Computed values

rhombohedral silver bismuth selenide, at 3 GPa by r²SCAN -> optical absorption threshold at 10 per micron 1.620 eV, reflectivity R(λ = 589 nm) 59.62 %, refractive index at 589 nm 6.935, k (589 nm) 2.396, refractive index at 193 nm 1.039, k (193 nm) 1.544
MgCd3Te4 (space group P-43m), In on Cd's site, in the growth that favours it most by r²SCAN+rVV10 with HSE06 band edges (remark: further charges may be stable) -> defect formation energy at mid-gap 0.07 eV
tetragonal Mn₂Ni₉Bi (space group P4/mmm) by r²SCAN -> ρ × λ (worst axis) 17.3 ×10⁻¹⁶ Ω m², transport spin polarisation 76 %
orthorhombic LaYFe₁₀ (space group Pmmm) by r²SCAN -> volumetric mass density 7.04 g/cc
orthorhombic KLiPaTe₃ (space group Cmcm) by HSE06 -> computed direct band gap 2.36 eV
orthorhombic La₂Ni₅Si₃ (space group Ibam) by r²SCAN -> electric field gradient (EFG) V_zz at lanthanum nuclei -4.27 ×10²¹ V/m², EFG asymmetry parameter η at the La site 0.15, La NQCC (absolute value) 21.2 MHz, highest ν_NQR(La) 4.54 MHz
tetragonal Sc₃In(AsO₄)₄ (space group P-4m2) by r²SCAN -> formation energy per atom -2.25 eV/atom
cubic Ba₂BiFeO₆ (space group Fm-3m) by r²SCAN+SOC -> orbital contribution to the Fe magnetic moment with spins oriented along the a axis 0.015 Bohr magnetons